First-principles data

formula & symmetry & functional & result \\
\hline
chalcopyrite BeSiAs₂ & I4̄2d, #122 & r2SCAN+rVV10 & unit cell volume (16 atoms) 300.6 Å³; volume per atom 18.79 Å³ \\
Li4NH & I41/a & PBE+D4 & unit cell volume 231.0 Å³; number of formula units Z 4 \\